Computed values

Ni5Pt7 (Pm) was studied in r2SCAN meta-GGA, where its energy above the convex hull equals 48 meV per atom, its cohesive energy Ec equals 5.33 eV per atom, its density of states at the Fermi level equals 0.79 per eV per atom, its unrenormalized Sommerfeld coefficient γ0 equals 22.3 mJ/(mol K²), its density equals 16.81 g/cm^3 and its formation energy E_f calculated with spin–orbit coupling (SOC) equals -0.070 eV per atom.
Within r2SCAN meta-GGA, CrFe6Al3 (P21/m) is found to have an energy above the convex hull of 142 meV per atom, a cohesive energy Ec of 4.29 eV per atom, a density of states at the Fermi level of 0.56 per eV per atom, an unrenormalized Sommerfeld coefficient γ0 of 13.3 mJ/(mol K²) and a density of 6.23 g/cm^3.